Simulation summary

We ran r²SCAN on Sc₂Fe₃Ir (#194) and found that its mean Bader charge on scandium atoms is 1.50 e, its mean Bader charge on iron atoms is -0.34 e and its mean Bader charge on iridium atoms is -1.98 e. We ran r²SCAN on Sc3Ir2Si4 (C2/m) and found that its mean Bader charge on scandium atoms is 1.58 e, its mean Bader charge on iridium atoms is -2.08 e and its mean Bader charge on silicon atoms is -0.14 e. When CsGdZnS₃ (#63) is calculated with r2SCAN+rVV10, the mean Bader charge on cesium atoms is 0.83 e, the mean Bader charge on gadolinium atoms is 1.93 e, the mean Bader charge on zinc atoms is 0.86 e and the mean Bader charge on sulfur atoms is -1.20 e. We ran r²SCAN on TaPd₄Pt₄ (#139) and found that its mean Bader charge on tantalum atoms is 1.87 e, its mean Bader charge on palladium atoms is -0.05 e and its mean Bader charge on platinum atoms is -0.42 e. When Ti₂V₂Al (#139) is calculated with r²SCAN, the mean Bader charge on titanium atoms is 0.79 e, the mean Bader charge on vanadium atoms is -0.29 e and the mean Bader charge on aluminum atoms is -1.00 e. When Ti₄WCo₅ (#123) is calculated with r²SCAN, the mean Bader charge on titanium atoms is 1.33 e, the mean Bader charge on tungsten atoms is 0.23 e and the mean Bader charge on cobalt atoms is -1.11 e. When Fr₂AuO₂ (#139) is calculated with r2SCAN+rVV10, the mean Bader charge on francium atoms is 0.85 e, the mean Bader charge on gold atoms is 0.37 e and the mean Bader charge on oxygen atoms is -1.03 e. We ran r²SCAN on SrLaPt₂ (#11) and found that its mean Bader charge on strontium atoms is 1.35 e, its mean Bader charge on lanthanum atoms is 1.53 e and its mean Bader charge on platinum atoms is -1.44 e. When Cs3F5 (Fdd2) is calculated with r²SCAN, the mean Bader charge on cesium atoms is 0.92 e and the mean Bader charge on fluorine atoms is -0.55 e. When Zr2Bi (Cmcm) is calculated with r²SCAN, the mean Bader charge on zirconium atoms is 0.65 e and the mean Bader charge on bismuth atoms is -1.30 e. When UPb (#141) is calculated with r²SCAN, the mean Bader charge on uranium atoms is 1.04 e and the mean Bader charge on lead atoms is -1.04 e. When SrCdAsF (#129) is calculated with r²SCAN, the mean Bader charge on strontium atoms is 1.62 e, the mean Bader charge on cadmium atoms is 0.42 e, the mean Bader charge on arsenic atoms is -1.16 e and the mean Bader charge on fluorine atoms is -0.88 e. When Y₂Co₂Zn (#71) is calculated with r²SCAN, the mean Bader charge on yttrium atoms is 1.49 e, the mean Bader charge on cobalt atoms is -1.12 e and the mean Bader charge on zinc atoms is -0.74 e. We ran r²SCAN on MnInZrS₃ (#63) and found that its mean Bader charge on manganese atoms is 1.01 e, its mean Bader charge on indium atoms is 0.72 e, its mean Bader charge on zirconium atoms is 1.98 e and its mean Bader charge on sulfur atoms is -1.24 e. When Nb14IrPt (Cmmm) is calculated with r²SCAN, the mean Bader charge on niobium atoms is 0.25 e, the mean Bader charge on iridium atoms is -1.77 e and the mean Bader charge on platinum atoms is -1.71 e. When Mg₂Ag₇InSb₂ (#65) is calculated with r²SCAN, the mean Bader charge on magnesium atoms is 1.59 e, the mean Bader charge on silver atoms is -0.26 e, the mean Bader charge on indium atoms is 0.46 e and the mean Bader charge on antimony atoms is -0.90 e.